Simulation summary

Rb3Co2F9 (C2) | r2SCAN+U | EFG tensor eigenvalue Vzz for Co 20.5 ×10²¹ V/m² | Co-site field-gradient asymmetry parameter 0.29 | Co quadrupolar coupling constant CQ (absolute value) 208 MHz | Co NQR frequency ν_NQR (highest line) 44.2 MHz